Computed values

Crystal  Space group  System  Functional  Result
orthorhombic FrZnSbTe₃  Cmcm, orthorhombic  -  r2SCAN+rVV10  intraband plasma frequency 0.57 eV; vF,rms 4.29 ×10⁵ m/s; resistivity–mean free path product (ρλ) 733 ×10⁻¹⁶ Ω m²; min. plasma freq. 0.14 eV; Drude plasma energy (maximum over directions) 0.94 eV; electrical resistivity times electron mean free path (ρ·λ) for transport along the best axis 287 ×10⁻¹⁶ Ω m²
Ti4VIr3  Pmmm  -  r²SCAN  V/N 14.7 A^3/atom
Fe2PtSe9  P21  -  r²SCAN  shear modulus 31 GPa; Young's modulus 76 GPa
monoclinic SrNF  C2/m, monoclinic  -  r²SCAN  B0 70 GPa
F-43m AlP(110) on I-42d CuGaSe2(110)  -  -  r2SCAN+rVV10  separation work 1.69 J/m²; shortest interatomic distance across the interface 2.23 Å; interfacial dipole shift 0.0484 eV
orthorhombic H₅NCl₂  Imm2, orthorhombic  under 4 GPa pressure  HSE06+D3  lattice constant a 5.227 Å; b lattice parameter 5.487 Å; cell length c 6.521 Å; crystal density 1.597 g cm⁻³; ⟨dNN⟩ 1.211 Å; shortest H–neighbor distance in the first coordination shell 1.026 Å
orthorhombic W₂MoVSe₈  Pmm2, orthorhombic  Nb(W) center (site 2 of 2), substituted fraction x = 1/4  LDA  near-Fermi-level density of states (DOS, window half-width ≈ 0.4 eV) 0.503 states/eV per atom
monoclinic C₁₂H₄F₆  C2/c, monoclinic  -  r2SCAN+rVV10 shifted to the HSE06 gap  direct absorption edge (α = 1 μm⁻¹) 4.86 eV; computed absorption onset relative to the band gap 0.04 eV; direct absorption edge (α = 10 μm⁻¹) 4.86 eV; linear absorption coefficient (direct transitions, 589 nm) 0.00 per μm; ideal solar cell efficiency η (thickness L = 0.5 μm, direct absorption) 0.0 %
tetragonal KCdAs  P4/nmm, tetragonal  -  r2SCAN+rVV10  shear modulus 18.2 GPa; Young's modulus 46.0 GPa; Poisson's ratio 0.26; crystal density 4.65 g cm⁻³; bulk modulus B 32.3 GPa; universal anisotropy factor AU 0.52
monoclinic CuAuBr₄  C2/c, monoclinic  -  r2SCAN+rVV10  E above hull 28 meV/atom; cohesive energy 2.57 eV atom⁻¹; crystal density 5.85 g cm⁻³; energy of formation including the spin-orbit interaction -0.258 eV atom⁻¹
CuBSeS  Cc  temperature: 600, bands: hse06, carriers: holes, doping: 19  AMSET without the carriers' screening of phonons (r2SCAN's bands fitted to HSE06's, with spin-orbit coupling)  μh (AMSET, 600 K) 124 cm²/(V s); AMSET hole mobility along the second-best axis at 600 K 77 cm²/(V s); relative contribution of polar optical phonons to hole scattering in the pure crystal at 600 K 94 %; Fröhlich scattering rate for holes in the pristine material at 600 K 26.0 per ps; μp from AMSET at 600 K and 10¹⁹ holes/cm³ 57 cm²/(V s); p-type conductivity at p = 10¹⁹ cm⁻³ and 600 K (AMSET) 92 S/cm
monoclinic La₆GeSe₅  C2/m, monoclinic  -  r2SCAN+rVV10  wavelength of the reflectance dip 460 nm; R_min at the reflectivity dip 19 %